First-principles data

Compound, Symmetry, Method, Intrinsic coercive electric field Ec [MV/cm]
VAl2LiN4, "Pmn21, No. 31", a switching path (energies and Berry phases in r²SCAN), 31.2